La$_3$NbO$_7$ in Cmcm
functional: r2SCAN shifted to the HSE06 gap
refractive index at 589 nm for light polarized along a: 2.17
refractive index n along [010] at λ = 589 nm: 2.15
c-axis refractive index at 589 nm: 2.14

InGeSe in R$\bar{3}$m
functional: r2SCAN+rVV10 shifted to the HSE06 gap
ordinary index n$_o$ at 589 nm (E ⊥ c): 3.36
c-axis refractive index at 589 nm: 3.50

NaSrSmCl$_6$ in P$\bar{3}$1c
functional: r2SCAN+rVV10 shifted to the HSE06 gap
ordinary index n$_o$ at 589 nm (E ⊥ c): 1.70
c-axis refractive index at 589 nm: 1.69

AmVSiO5 in P-1
functional: r2SCAN+U shifted to the HSE06 gap
principal refractive index at 589 nm (53° from b): 2.05
refractive index at 3° from [001] at a wavelength of 589 nm: 3.11
n (λ = 589 nm, E at 34° to a): 4.81